{"compound": "MgSiO3 post-perovskite", "space_group": "Cmcm", "system": "Lu substituting for Mg, 1 in 6", "method": "DFT-r2SCAN", "cell parameter a [angstrom]": 2.726, "lattice constant b [angstrom]": 9.338, "lattice parameter c [angstrom]": 6.717, "doped-site bond distance d_avg, averaged over the 8 nearest neighbours [angstrom]": 2.286, "volume change per atom [%]": 5.473}
{"compound": "AlCdSbTe", "space_group": "R3m", "method": "derived from AMSET without the carriers' screening of phonons (r2SCAN's bands fitted to HSE06's, with spin-orbit coupling), and from the phonons' Boltzmann equation (r2SCAN+rVV10)", "peak p-type ZT at 600 K with the lattice thermal conductivity scaled from 300 K": 0.22}